compound & symmetry & theory & remark & magnetic moment [μB per formula unit] \\
\hline
NiIn₂O₄ & #91 & r²SCANh & - & 0.00 \\
MnFe₈Pt₂Ni & #25 & PBEsol & doubtful; another spin order may be lower & 15.38 \\
MoCo₄Ni₁₅ & #123 & r²SCAN & - & 0.00 \\
Fe₂Co₃Si & #164 & r²SCAN & - & 10.88 \\